Computed values

K4Si23 clathrate by DFT-r2SCAN → unit cell volume 1091 Å³, number of formula units Z 2, volume per atom 20.20 Å³